## rhodochrosite (manganese(II) carbonate)
r2SCAN results
cell volume V (hexagonal axes): 307.2 Å³
number of atoms in the cell: 30

## Bi$_3$PbBa$_4$O$_{12}$ (C2/m)
r2SCAN results
cell volume: 655.2 Å³
number of atoms in the cell: 40
volume per atom: 16.38 Å³

## TiSiC$_2$ (P3m1)
PBEsol results
unit cell volume: 138.9 Å³
number of atoms in the cell: 12

## Hf$_2$ON$_2$ (I4/mmm)
r2SCAN results
conventional cell volume (Z = 2): 172.9 Å³

## SrCaMgPSb (Cmc21)
PBEsol results
cell volume: 556.9 Å³
number of formula units Z: 4

## ZnPt$_2$Mg$_3$Si$_2$ (P3m1)
PET-OMat-S (machine-learned potential) results
cell volume V: 133.7 Å³
number of formula units Z: 1

## Cu$_4$Ti$_3$Ca$_3$ (Pmmn)
r2SCAN results
unit cell volume: 1670 Å³
number of atoms in the cell: 80

## ordered Sn$_{0.25}$Si$_{0.75}$O$_2$ (Cmmm)
PBEsol results
unit cell volume (24 atoms): 213.2 Å³

## Al$_7$Pd$_2$La$_3$ (R$\bar{3}$m)
PBEsol results
unit cell volume (hexagonal axes): 719.6 Å³
number of atoms in the cell: 36
volume per atom: 19.99 Å³

## NaS (Cmce)
HSE06 results
remark: doubtful: it relaxed to a cell whose proportions differ from the given one's by over 8%
unit cell volume (16 atoms): 376.6 Å³

## ZnIr$_3$Mg$_4$ (I4/mmm)
r2SCAN results
unit cell volume (Z = 2): 241.1 Å³
volume per atom: 15.07 Å³

## Ba2ZnBi2 (Ibam)
HSE06 results
cell volume V (20 atoms): 760.0 Å³

## L12 FeNi3 (Pm-3m)
r2SCAN results
cell volume V: 43.32 Å³
number of formula units Z: 1

## MnAcTeO$_6$ (P$\bar{3}$1m)
BEEF-vdW results
remark: not the ground state
unit cell volume: 268.8 Å³
number of formula units Z: 2

## SnVO$_5$P (P$\bar{1}$)
r2SCAN+U results
volume of the conventional unit cell (16 atoms): 202.6 Å³
volume per atom: 12.66 Å³

## Nb3Tl (Pm-3n)
SevenNet-0 (machine-learned potential) results
unit-cell volume (8 atoms): 154.2 Å³

## Fe$_7$Mn$_2$ (P$\bar{3}$1m)
PBEsol results
remark: not the ground state; doubtful: the cells may be in different spin or electronic states, so their differences needn't come from the stated change
cell volume V: 89.75 Å³
number of atoms in the cell: 9

## trigonal Se (P3121)
PET-OMat-S (machine-learned potential) results
volume of the conventional unit cell (3 atoms): 89.54 Å³

## ZrAl$_2$PbO$_6$ (I$\bar{4}$2m)
PBEsol results
unit cell volume (Z = 2): 206.1 Å³

## zinc silicon nitride (R3m)
PET-OMAD-S+D3(BJ) (machine-learned potential) results
unit cell volume (hexagonal axes, Z = 3): 123.1 Å³

## Cd$_2$Hg$_2$Lu$_3$Eu (P$\bar{4}$m2)
PBE results
unit-cell volume: 206.1 Å³
number of atoms in the cell: 8

## B2 zinc(II) oxide
SevenNet-0 (machine-learned potential) results
conventional cell volume (2 atoms): 19.46 Å³

## TiAl$_2$AuS$_5$ (C2/m)
r2SCAN+rVV10 results
cell volume V (36 atoms): 724.0 Å³
volume per atom: 20.11 Å³

## Zn$_3$AgBa$_4$ (Pmm2)
r2SCAN results
conventional cell volume (8 atoms): 283.9 Å³
volume per atom: 35.49 Å³

## Sr$_2$HFCl$_2$ (P$\bar{4}$m2)
TPSS results
cell volume: 118.9 Å³
number of atoms in the cell: 6

## NiCoFe$_2$ (Cm)
PBE results
cell volume V: 90.96 Å³
number of formula units Z: 2

## Cd3ZnO4 (Pmn21)
HSE06 results
cell volume V: 241.4 Å³
number of formula units Z: 2

## Ga5P3As2 (Imm2)
PBEsol results
unit cell volume: 421.3 Å³
number of formula units Z: 2

## Ga$_2$CuLiSe$_3$S (P1)
r2SCAN results
unit cell volume (Z = 1): 172.5 Å³

## KScIn2Br6 (R3)
HSE06 results
unit cell volume (hexagonal axes): 1119 Å³
number of atoms in the cell: 30

## alpha-cristobalite-like carbon dioxide
LDA results
volume of the conventional unit cell: 87.54 Å³
number of atoms in the cell: 12
volume per atom: 7.295 Å³

## Ta$_2$CSb (P6$_3$/mmc)
mBEEF results
unit-cell volume (8 atoms): 122.4 Å³
volume per atom: 15.30 Å³